At the r²SCAN level, SrBe2P2 (P-3m1) shows a net moment per formula unit of 0.00 μB.

According to r²SCAN, orthorhombic Pd9Zn10 (Immm) has a net moment per formula unit of 0.00 μB.

At the HSE level, orthorhombic TaCo3 (Pmmn) (remark: another spin order may be lower) shows a net moment per formula unit of 4.04 μB.

According to r²SCAN, orthorhombic UNiIr (Imma) has a net moment per formula unit of 1.87 μB.

According to r2SCAN+rVV10, monoclinic HfNb2Te6 (C2/m) has a net moment per formula unit of 0.00 μB.

According to r2SCAN+rVV10, tetragonal InS (I4/mmm) has a net moment per formula unit of 0.00 μB.

At the r2SCAN+rVV10 level, trigonal Th2O3I2 (P-3m1) shows a net moment per formula unit of 0.00 μB.

According to PW91, tetragonal Mn6Cd2CN (P4/mmm) (remark: another spin order may be lower) has a net moment per formula unit of 18.00 μB.